{"compound": "cesium silver fluoride Cs3AgF6", "space_group": "I4/mmm, no. 139", "method": "r2SCAN shifted to the HSE06 gap", "refractive index perpendicular to the c axis at 589 nm": 1.75, "index of refraction for c-polarized light (589 nm)": 1.51}
{"compound": "orthorhombic distrontium silicide", "space_group": "Pnma, no. 62", "method": "r2SCAN shifted to the HSE06 gap", "refractive index at 589 nm for light polarized along a": 3.92, "refractive index at 589 nm for light polarized along b": 3.91, "index of refraction for c-polarized light (589 nm)": 4.64}
{"compound": "MgV2O2F6", "space_group": "P1, no. 1", "method": "r2SCAN+U shifted to the HSE06 gap", "n (λ = 589 nm, E at 41° to b)": 1.48, "n (λ = 589 nm, E at 53° to b)": 1.69, "principal refractive index at 589 nm (25° from a)": 1.84}
{"compound": "C30H14CuF8O4", "space_group": "P-1, no. 2", "method": "r2SCAN+rVV10 shifted to the HSE06 gap", "n (λ = 589 nm, E at 33° to b)": 1.66, "RI at 589 nm (36° from the c axis)": 1.77, "principal refractive index at 589 nm (37° from a)": 1.93}
{"compound": "TbHoO2(CN2)", "space_group": "P3m1, no. 156", "method": "r2SCAN shifted to the HSE06 gap", "refractive index perpendicular to the c axis at 589 nm": 1.86, "index of refraction for c-polarized light (589 nm)": 2.22}
{"compound": "2H-strontium nickelate", "method": "r2SCAN+U shifted to the HSE06 gap", "refractive index perpendicular to the c axis at 589 nm": 2.46, "index of refraction for c-polarized light (589 nm)": 2.76}
{"compound": "TlAl(SO4)2 (anhydrous thallium alum)", "space_group": "P-3m1, no. 164", "method": "r2SCAN shifted to the HSE06 gap", "refractive index perpendicular to the c axis at 589 nm": 1.64, "index of refraction for c-polarized light (589 nm)": 1.65}
{"compound": "sodium lithium silver fluoride Na3LiAg4F8", "space_group": "C2/m, no. 12", "method": "r2SCAN shifted to the HSE06 gap", "refractive index n for 589 nm light polarised normal to (001)": 1.65, "refractive index at 589 nm for light polarized along b": 1.67, "refractive index at 589 nm for light polarized along a": 1.68}
{"compound": "CeTaO4 (cerium orthotantalate)", "space_group": "I4_1/a, no. 88", "method": "r2SCAN+U shifted to the HSE06 gap", "refractive index perpendicular to the c axis at 589 nm": 2.00, "index of refraction for c-polarized light (589 nm)": 1.97}
{"compound": "cesium rubidium uranium fluoride CsRb2UF6", "space_group": "R3, no. 146", "method": "r2SCAN+U shifted to the HSE06 gap", "refractive index perpendicular to the c axis at 589 nm": 1.50, "index of refraction for c-polarized light (589 nm)": 1.49}
{"compound": "barium tin oxide BaSn2O3", "space_group": "Imma, no. 74", "method": "r2SCAN shifted to the HSE06 gap", "refractive index at 589 nm for light polarized along a": 2.60, "refractive index at 589 nm for light polarized along b": 2.65, "index of refraction for c-polarized light (589 nm)": 2.35}
{"compound": "Na3NdAc2Se6", "space_group": "C2/m", "method": "r2SCAN+rVV10 shifted to the HSE06 gap", "RI at 589 nm (36° from the c axis)": 2.37, "refractive index at 589 nm for light polarized along b": 2.51, "principal refractive index at 589 nm (47° from a)": 2.51}